{"compound": "LiOH", "space_group": "P4/nmm", "observed": "formation enthalpy -1.683 eV/atom (tetragonal, 298 K)", "method": "DFT (PBE)", "energy of formation [eV/atom]": -1.56}
{"compound": "Ga₀.₇₅Sc₀.₂₅TaO₄", "space_group": "P2/c", "system": "random mixed crystal", "method": "DFT (r2SCAN)", "energy of formation [eV/atom]": -2.88}
{"compound": "AgCuS6", "space_group": "C2/m", "method": "hybrid DFT (HSE06)", "remark": "doubtful: it includes the strain energy of another functional's geometry", "energy of formation [eV/atom]": 0.06}
{"compound": "Tl₂Sn₃I₈", "space_group": "C2/m", "method": "r2SCAN+rVV10", "energy of formation [eV/atom]": -0.55}